When TiSnO4 (Cmm2) is calculated with G0W0@r2SCAN, with spin-orbit coupling where it matters, averaged at 300 K, over all directions, the average electron effective mass (G0W0) is 0.76 m_e.